Task: estimate the PBEsol+SOC result for Sr2Pt2Cu (No. 71).
Answer: electron-phonon coupling parameter λep 0.22, proportion of the total e-ph coupling strength λ carried by the three lowest-lying branches 41 %, superconducting transition temperature 0.00 K, anisotropic Tc 0.00 K, renormalized Sommerfeld coefficient γ0(1 + λep) 5.3 mJ/(K² mol of formula units) and density of states at the Fermi level for both spins 0.37 per eV per atom